Calculated properties

β-nickel oxalate (NiC2O4); r2SCAN+U, quasi-harmonic to first order, at constant pressure, with the electrons' part, if any; heat capacity at constant pressure at 300 K by r2SCAN+U 104.3 J/(mol K)
Ti4N3O [No. 65], on the lattice of Ti4C3O; PBEsol+DMFT; electronic heat capacity coefficient γ 9.960 mJ/(mol K²)